DFT results

Formula & Symmetry & Method & Result \\
\hline
ZrP2Se6 & #84 & r²SCAN+rVV10 & shortest P–Se distance 2.17 Å; shortest Zr–Se distance 2.73 Å \\
Ta2RaRb2O7 & #139 & r2SCAN & shortest Ta–O distance 1.84 Å; shortest Ra–O distance 2.86 Å; shortest Rb–O distance 2.89 Å \\
RuV & #10 & r2SCAN & shortest V–Ru distance 2.49 Å; closest V–V contact distance 2.51 Å \\
SrNi2AsP & I4mm & r2SCAN & shortest Ni–P distance 2.22 Å; shortest Ni–As distance 2.34 Å; shortest Sr–As distance 3.25 Å \\
MnCrSb2O8 & Cmmm & r²SCAN+U & shortest Mn–O distance 1.96 Å; shortest Cr–O distance 1.97 Å; shortest Sb–O distance 1.97 Å \\
MgSc5 & #123 & r2SCAN & shortest Sc–Mg distance 3.21 Å; closest Sc–Sc contact distance 3.23 Å \\
Sn13Co2 & #2 & r2SCAN & shortest Co–Sn distance 2.40 Å; closest Sn–Sn contact distance 2.88 Å \\
TlCaSCl & R3m & r²SCAN+rVV10 & shortest Ca–S distance 2.78 Å; shortest Ca–Cl distance 2.80 Å; shortest Tl–S distance 2.98 Å \\
Ca2ScCrO6 & P21/c & r²SCAN+U & shortest Cr–O distance 1.82 Å; shortest Sc–O distance 2.06 Å; shortest Ca–O distance 2.33 Å \\
RhFeMgO4 & #91 & r²SCAN+U & shortest Fe–O distance 1.90 Å; shortest Rh–O distance 2.03 Å; shortest Mg–O distance 2.06 Å \\
Ru6Nb7B8 & #175 & r2SCAN & closest B–B contact distance 1.86 Å; shortest Ru–B distance 2.23 Å; shortest Nb–B distance 2.37 Å \\
Ti6Sn2N & Fm-3m & r2SCAN & shortest Ti–N distance 2.12 Å; shortest Ti–Sn distance 2.95 Å \\
AlZnNiSc & #216 & r2SCAN & shortest Ni–Al distance 2.67 Å; shortest Sc–Ni distance 2.67 Å; shortest Sc–Zn distance 2.67 Å \\
VCe2K2S6 & #12 & r²SCAN+rVV10 & shortest V–S distance 2.53 Å; shortest Ce–S distance 2.73 Å; shortest K–S distance 3.15 Å \\
Mg2UBa2As4 & #12 & r²SCAN+rVV10 & shortest Mg–As distance 2.61 Å; shortest U–As distance 2.91 Å; shortest Ba–As distance 3.37 Å \\
Pt3Pd2Ba8 & #12 & r2SCAN & shortest Ba–Pt distance 3.05 Å; shortest Ba–Pd distance 3.19 Å \\
SrXe3F18P2 & #12 & r²SCAN+rVV10 & shortest P–F distance 1.59 Å; shortest Xe–F distance 1.99 Å; shortest Sr–F distance 2.46 Å \\
La6Ge2Te3S & #12 & r²SCAN+rVV10 & shortest La–Ge distance 2.99 Å; shortest La–S distance 3.04 Å; shortest La–Te distance 3.27 Å \\
Sn2Pt2VY & #31 & r2SCAN & shortest V–Pt distance 2.46 Å; shortest Pt–Sn distance 2.62 Å; shortest Y–Pt distance 2.83 Å \\
Y5Br8 & C2/m & r²SCAN+rVV10 & shortest Y–Br distance 2.77 Å \\
SnZr6O2F22 & #186 & r2SCAN & shortest Zr–O distance 2.05 Å; shortest Zr–F distance 2.07 Å; shortest Sn–F distance 2.34 Å; closest F–F contact distance 2.41 Å \\
C30H30N4O8 & P-1 & r²SCAN+rVV10 & shortest H–O distance 0.99 Å; shortest C–H distance 1.08 Å; shortest C–O distance 1.23 Å; shortest C–N distance 1.33 Å; closest C–C contact distance 1.37 Å \\
InIrLa2 & #123 & r2SCAN & shortest La–Ir distance 3.08 Å; shortest La–In distance 3.55 Å \\
AlFe3Li4O8 & #166 & r²SCAN+U & shortest Al–O distance 1.94 Å; shortest Fe–O distance 2.02 Å; shortest Li–O distance 2.12 Å \\